DFT results

When triclinic In2SnSi3O11 (P1) is calculated with rVV10, the bulk modulus K is 57 GPa.
We ran r²SCAN on orthorhombic DyNi4Si (Cmmm) and found that its bulk modulus K is 172 GPa.
When trigonal HgGeS (P3m1) is calculated with r2SCAN+rVV10, the bulk modulus K is 25 GPa.
When tetragonal Rb2AuCl (P4/mmm) is calculated with GGA-PBEsol, the bulk modulus K is 18 GPa.
When orthorhombic TaV2C2 (Immm) is calculated with GGA-PBEsol, the bulk modulus K is 244 GPa.
We ran r2SCAN+rVV10 on triclinic C26H28O2S4 (P-1) and found that its bulk modulus K is 13 GPa.
When orthorhombic ZrTi2Sb (Cmcm) is calculated with GGA-PBEsol, the bulk modulus K is 123 GPa.
When rhombohedral CaScSe2 (R-3m) is calculated with r²SCAN, the bulk modulus K is 68 GPa.
We ran MACE-MPA-0 (machine-learned potential) on orthorhombic LiNi5 (Cmmm) and found that its bulk modulus K is 144 GPa.
When Mg2Al3B10 (P6/mmm) is calculated with r²SCAN, the bulk modulus K is 183 GPa.
When monoclinic AlPO4 (P21) is calculated with r²SCAN, the bulk modulus K is 17 GPa. When AlPO4 (α-quartz type, P3121) is measured, the bulk modulus is 29.3 GPa (298 K, adiabatic, Hill average from single-crystal constants, ultrasonic pulse).
When tetragonal La5Pt2Ag (I4/mcm) is calculated with r²SCAN, the bulk modulus K is 45 GPa.